Calculated properties

At the r2SCAN level, Sn2Pd5 (Ibam) shows a unit cell volume of 469.6 Å³ and a number of formula units Z of 4.

At the PET-OMAD-S+D3(BJ) (machine-learned potential) level, InGaO3 (R3c) shows a cell volume V (hexagonal axes) of 326.1 Å³, a number of formula units Z of 6 and a volume per atom of 10.87 Å³.

At the r2SCAN+U+rVV10 level, KWCl6 (C2/c) shows a cell volume V (Z = 4) of 817.3 Å³.

According to r2SCAN, Nb3Sb7 (Im-3m) has a volume of the conventional unit cell (Z = 4) of 962.0 Å³.

According to r2SCAN, NpO3F (Immm) has a unit cell volume (Z = 2) of 154.1 Å³.

According to PBEsol, Ag4K2S3 (C2/m) has a unit-cell volume of 793.5 Å³ and a number of atoms in the cell of 36.

According to rev-vdW-DF2, SnHf2SSe5 (Cm) has a volume of the unit cell of 453.9 Å³ and a number of atoms in the cell of 18.

According to AM05, Al2W2S5O3 (P1) has a volume of the conventional unit cell of 187.3 Å³ and a number of formula units Z of 1.

At the PBEsol level, AlGa2N3 (I-4m2) shows a unit cell volume (Z = 2) of 132.7 Å³.

According to r2SCAN, Ti2TaHfO8 (C2/m) has a cell volume (Z = 2) of 273.3 Å³.

At the PBEsol level, GaInSb2 (P3m1) shows a conventional cell volume of 126.3 Å³ and a number of formula units Z of 1.

At the r2SCAN level, Mn2Ga6P (Cmm2) shows a conventional cell volume of 2514 Å³, a number of formula units Z of 16 and a volume per atom of 17.46 Å³.